First-principles data

crystal & symmetry & method & result \\
\hline
rhombohedral Sc$_3$Pt$_4$ & R-3 & r2SCAN & unscreened Drude plasma energy 3.11 eV; first (lowest) plasmon energy 12.02 eV; localised surface plasmon Q factor (−ε$_1$/ε$_2$) for 633 nm light 0.13; opaque-surface solar absorptance α$_{sol}$ 40 %; luminous transmittance of a 10 nm thick film 27 %; spectral extent of optical hyperbolicity 0.00 eV \\
tetragonal Nb$_2$CoRh & P4/mmm & r2SCAN & optical reflectivity R at 450 nm 56 %; optical reflectivity R at 550 nm 60 %; optical reflectivity R at 633 nm 63 %; optical reflectivity R at 650 nm 64 % \\